DFT results

compound & symmetry & method & result \\
\hline
ordered AgBr$_{0.5}$Cl$_{0.5}$ & Cmmm, #65 & HSE06 & calculated band-gap energy 2.5 eV \\
ordered Al$_{0.5}$Ga$_{1.5}$GeO$_5$ & Cm, #8 & r2SCAN & mean atomic volume 11 Å3/atom \\